Simulation summary

La3Re2O9 in P-1; r2SCAN meta-GGA; energy offset between the first and second valence bands 0.74 eV
rhombohedral Cd2O4Si in R-3, #148, gap: HSE06, wavelength: 589, thickness: 500; r²SCAN with independent particles and HSE06's gap, at 589 nm; n at 589 nm (for ħω < direct Eg) 1.80; birefringence Δn at 589 nm for a photon energy below the direct gap 0.013